When Cs2CeNp3O12 in #166 is calculated with r2SCAN+U, the Np-projected spin moment magnitude from a calculation with spin-orbit coupling is 0.95 Bohr magnetons and the net spin magnetisation including spin-orbit coupling is 0.95 μB per formula unit.
We ran r2SCAN meta-GGA on Cu6TaO8 in I422 and found that its Cu-projected spin moment magnitude from a calculation with spin-orbit coupling is 0.44 Bohr magnetons.